First-principles data

compound & symmetry & method & result \\
\hline
Cs3LaNb2O8 & P-3m1 & r²SCAN & n(Cs 5p) per atom summed over filled states 5.9; Cs 5p-band center vs. VBM (occupied states) -6.34 eV; n(La 5d) per atom summed over filled states 1.1; La 5d-band center vs. VBM (occupied states) -2.03 eV; n(La 4f) per atom summed over filled states 0.2; La 4f-band center vs. VBM (occupied states) -1.14 eV \\
Nb5S8 & P312 & r2SCAN+rVV10 & n(Nb 4d) per atom summed over filled states 4.1; n(S 3p) per atom summed over filled states 4.4; occupied S 3p band center relative to the Fermi level -4.00 eV \\
LaSnF5 & C2/c & r²SCAN & n(Sn 5p) per atom summed over filled states 0.8; Sn 5p-band center vs. VBM (occupied states) -3.06 eV; n(F 2p) per atom summed over filled states 5.5; F 2p-band center vs. VBM (occupied states) -3.57 eV \\
Sr3La4Se8 & C2/m & r2SCAN+rVV10 & n(La 5d) per atom summed over filled states 2.0; n(La 4f) per atom summed over filled states 0.2; occupied La 4f band center relative to the Fermi level -3.09 eV; n(Se 4p) per atom summed over filled states 4.8; occupied Se 4p band center relative to the Fermi level -3.81 eV \\
Y6IrSn2 & P-62m & r²SCAN & n(Sn 5p) per atom summed over filled states 3.3; occupied Sn 5p band center relative to the Fermi level -2.05 eV \\
SrScPt & P4/nmm & r²SCAN & n(Sc 3d) per atom summed over filled states 1.8; occupied Sc 3d band center relative to the Fermi level -2.45 eV; n(Pt 5d) per atom summed over filled states 9.2; occupied Pt 5d band center relative to the Fermi level -3.68 eV \\
Rb2U2NpS6 & C2/m & r2SCAN+rVV10 & n(Rb 4p) per atom summed over filled states 6.0; occupied Rb 4p band center relative to the Fermi level -12.07 eV; n(U 6d) per atom summed over filled states 2.2; n(U 5f) per atom summed over filled states 3.0; occupied U 5f band center relative to the Fermi level -0.82 eV; n(Np 6d) per atom summed over filled states 1.9 \\
TlPdF6 & P-1 & r²SCAN & n(Tl 6s) per atom summed over filled states 0.7; Tl 6s-band center vs. VBM (occupied states) -6.32 eV; n(Tl 6p) per atom summed over filled states 0.5; Tl 6p-band center vs. VBM (occupied states) -4.47 eV; n(Pd 4d) per atom summed over filled states 7.9; Pd 4d-band center vs. VBM (occupied states) -2.89 eV \\